First-principles data

trigonal Al10TiW [P312] / r2SCAN meta-GGA / phonon-limited resistivity at 300 K: 56.0 μΩ cm
CO2 [Pa-3], at 1 GPa / HSE06+D3 / lowest optical phonon at the zone centre (negative if imaginary): 75.24 cm⁻¹
triclinic C10H16Li4N2O10 [P-1] / r²SCAN+rVV10 shifted to the HSE06 gap / refractive index at 589 nm (at 43° from c): 1.53 / refractive index at 589 nm (at 41° from a): 1.63 / refractive index at 589 nm (at 25° from b): 1.65
orthorhombic Be2PN3 [Cmc21], antimony-on-phosphorus substitution, 1 in 6 / GGA-PBEsol / theoretical widest gap near the Fermi level: 3.935 eV / theoretical gap between filled and empty levels: 3.935 eV
ZnGa2GeP4 [I-42m] / r²SCAN+rVV10 / density: 4.19 g/cm³ / energy above competing phases: 1 meV/atom / cohesive energy: 3.65 eV/atom
Rh2PdGe2 [P4/mbm] / r2SCAN meta-GGA / electrons per atom (filled shells, Rh 4d): 8.4 / band centre from the Fermi level (filled shells, Rh 4d): -3.00 eV / electrons per atom (filled shells, Pd 4d): 9.4 / band centre from the Fermi level (filled shells, Pd 4d): -2.61 eV / electrons per atom (filled shells, Ge 4s): 1.3 / band centre from the Fermi level (filled shells, Ge 4s): -9.92 eV
tetragonal PuSbOSe2 [P4/nmm] / r²SCAN+rVV10 / mean Bader basin volume (Pu): 18.8 Å³ / mean Bader basin volume (Sb): 22.8 Å³ / mean Bader basin volume (O): 11.5 Å³ / mean Bader basin volume (Se): 29.2 Å³
Sn3O4 [Pbam] / r2SCAN meta-GGA / mean phonon frequency (Sn): 149 cm-1 / mean phonon frequency (O): 400 cm-1
rhombohedral FeCu3S8 [R-3] / r2SCAN meta-GGA / unscreened plasma energy of free electrons: 3.33 eV / least unscreened plasma energy over polarisations: 3.24 eV / sunlight absorbed by an opaque piece: 63 % / daylight through a 10 nm film: 55 % / width of hyperbolic range: 0.00 eV / mean interband ε2 from 800 to 2500 nm: 11
monoclinic AgAuCl4 (silver tetrachloroaurate) [C2/c], positive charge carriers (holes) / r²SCAN + SOC (remark: The undoped crystal's own electrons and holes change the coefficient by 10 μV/K or more up to 10¹⁸ per cm³ at 600 K and up to 10¹⁹ at 900 K, and the second set's often at heavier doping and lower temperature too. Those values, of which some even have their sign reversed, hang on the gap, and on giving electrons and holes the same relaxation time. r2SCAN usually makes a gap too narrow. HSE06 gives these bands a gap of 1.83 eV) / Seebeck coefficient at 300 K (doping 1e+18 per cm³): 602 μV/K / Seebeck coefficient at 300 K (doping 1e+19 per cm³): 406 μV/K / Seebeck coefficient at 300 K (doping 1e+20 per cm³): 229 μV/K / Seebeck coefficient at 300 K (doping 1e+21 per cm³): 110 μV/K
monoclinic Tl4SiS4 [Cc] / r²SCAN+rVV10 shifted to the HSE06 gap / refractive index at 589 nm (along c): 2.92 / refractive index at 589 nm (perpendicular to the bc plane): 3.00 / refractive index at 589 nm (along b): 3.09
monoclinic CrTlK2Br6 [P21/c] / r²SCAN+U+rVV10 / theoretical band gap: 1.84 eV
trigonal PuAgLiCl6 [P-31c] / r²SCAN+rVV10 / hole mass (in the ab plane): 7.0 m_e / hole mass (along c): 4.1 m_e
Cu2GaAlO4 [P-3m1] / r2SCAN meta-GGA / net magnetic moment: 0.00 μB/atom
cubic RuNdBa2O6 [Fm-3m] / r2SCAN meta-GGA (remark: has imaginary modes) / most imaginary phonon frequency: -79 cm-1 / highest phonon frequency: 775 cm-1
monoclinic FeCs3I3Br2F [Pc] / r²SCAN+U / shear modulus: 4 GPa / Young's modulus: 11 GPa